Calculated properties

When MoN2Zr in P4/mmm, No. 123 is calculated with DFT (PBE), the volume of the unit cell (Z = 1) is 44.52 Å³.